First-principles data

crystal, symmetry, theory, linear specific heat coefficient γ [mJ/(mol K²)]
Rh2In3, P-3m1, PBEsol+DMFT, 8.295
Heusler HfRu2Sn, Fm-3m, PBEsol+DMFT, 0.680
ordered Hf0.5Ti0.5Ni3, P-6m2, PBEsol+DMFT, 5.052
Hf4Pd, I4/mmm, PBEsol+DMFT, 11.280